First-principles data

HSE06 run on Hf3Ni3As4 [I-43d] finished: theoretical minimum direct energy gap = 1.37 eV, theoretical band gap in the presence of spin-orbit coupling = 1.19 eV, theoretical lowest direct energy gap with spin–orbit effects = 1.33 eV
HSE06 run on PbCuScSeS2 [Cmcm] finished: theoretical minimum direct energy gap = 2.02 eV, theoretical band gap in the presence of spin-orbit coupling = 1.25 eV, theoretical lowest direct energy gap with spin–orbit effects = 1.89 eV
HSE06 run on antifluorite Mg2C finished: theoretical minimum direct energy gap = 2.31 eV, theoretical band gap in the presence of spin-orbit coupling = 1.40 eV
HSE06 run on CsLaCo2Br8 [R-3, No. 148] finished: theoretical minimum direct energy gap = 3.74 eV
HSE06 run on Na4NpO5 [I4/m, No. 87] finished: theoretical minimum direct energy gap = 4.18 eV, theoretical band gap in the presence of spin-orbit coupling = 3.73 eV
HSE06 run on Co(O2)F2 [P2/c, No. 13] finished: theoretical minimum direct energy gap = 4.48 eV
HSEsol run on In3MoO6 [R3, No. 146] finished: theoretical minimum direct energy gap = 0.78 eV, density = 7.31 g/cm³, E_hull (compound itself excluded from the hull) = 94 meV per atom
HSE06 run on CaAlF5 [P2_1/c, No. 14] finished: theoretical minimum direct energy gap = 9.64 eV, theoretical band gap in the presence of spin-orbit coupling = 9.64 eV